Calculated properties

r2SCAN + spin-orbit coupling run on double perovskite LiSr2ReO6 (Fm-3m) finished: spin splitting of the valence band = 0.00 meV, valence-band spin-splitting coefficient α = 0.00 eV Å, CB spin splitting = 0.00 meV, conduction band spin splitting parameter αc = 0.00 eV Å
HSE run on Al2LaRh, thin (001)-oriented layer, thickness ≈ 11 Å, indices referred to the ordered cell, Ga substituted for the outermost Al finished: electronic density of states near the Fermi level (within about 0.2 eV) = 0.534 states/eV per atom
r2SCAN+rVV10 run on V2OS3 (Cc) finished: volume per atom = 16.9 A^3/atom
HSE06 + spin-orbit coupling run on CSi7 (P-43m, #215), electron transport finished: max. power factor/τ (Seebeck magnitude ≥ 100 μV/K, T = 300 K) = 1.9 ×10¹⁰ W/(m K² s), max. power factor/τ (Seebeck magnitude ≥ 100 μV/K, T = 600 K) = 5.4 ×10¹⁰ W/(m K² s), max. power factor/τ (Seebeck magnitude ≥ 100 μV/K, T = 900 K) = 25 ×10¹⁰ W/(m K² s)
HSE run on InTi3 (I4/mmm, #139), uniaxial strain ε = -1% along [001] finished: lowest zone-centre optic mode frequency (negative when imaginary) = 51.93 cm^-1
r²SCAN run on YRh4Ge2 (Pnma) finished: C44 = 97.7 GPa, C55 = 46.4 GPa, C66 = 69.5 GPa
DD-RSH-CAM run on C14H12Ag2N8S2 (Aea2, #41), vacancy on the C sublattice (V_C) finished: E(+/0) - E_VBM = 0.81 eV, donor ionization energy (+/0) = 3.37 eV
r²SCAN run on CuGe2IrLa (I-4m2, #119) finished: calculated VBM–CBM gap = 0.00 eV
HSE run on BaGeV2O8 (P-3) finished: calculated VBM–CBM gap = 4.80 eV
r2SCAN with HSE06 band edges run on Ca2LaNbO6 (R3, #146), H interstitial defect (H_i), at the allowed chemical potentials that minimize its formation energy finished: formation energy with the Fermi level at midgap = 0.54 eV
r²SCAN run on stannite-type Ag2S4SnZn, temp. 300 K finished: third-order anharmonic force in classically sampled thermal configurations as a percent of the harmonic force = 22, four-phonon share of heat-carrying phonon scattering in per cent = 32, percentage contribution of tunneling to thermal conductivity = 9
r2SCAN+rVV10 run on Cmce Ba2PdF6(100) on Fm-3m SnTe(100) finished: W_sep = 0.74 J/m^2, d_min (film–substrate) = 2.20 Å, interface dipole Δ = 0.18 eV